First-principles data

GaSiTe₃ (P-31m), holes by r²SCAN with spin–orbit coupling (remark: The undoped crystal's own electrons and holes change the coefficient by 10 μV/K or more up to 10¹⁸ per cm³ at 300 K, up to 10¹⁹ at 600 K and up to 10²⁰ at 900 K, and the second set's often at heavier doping and lower temperature too. Those values, of which some even have their sign reversed, hang on the gap, and on giving electrons and holes the same relaxation time. r2SCAN usually makes a gap too narrow. HSE06 gives these bands a gap of 0.42 eV) -> S at carrier concentration 1e+18 cm⁻³ and T = 600 K -37 μV/K, S at carrier concentration 1e+19 cm⁻³ and T = 600 K 91 μV/K, S at carrier concentration 1e+20 cm⁻³ and T = 600 K 195 μV/K, S at carrier concentration 1e+21 cm⁻³ and T = 600 K 112 μV/K
As₂S₅ (Fdd2), holes by r²SCAN with spin–orbit coupling -> S at carrier concentration 1e+18 cm⁻³ and T = 600 K 714 μV/K, S at carrier concentration 1e+19 cm⁻³ and T = 600 K 516 μV/K, S at carrier concentration 1e+20 cm⁻³ and T = 600 K 319 μV/K, S at carrier concentration 1e+21 cm⁻³ and T = 600 K 136 μV/K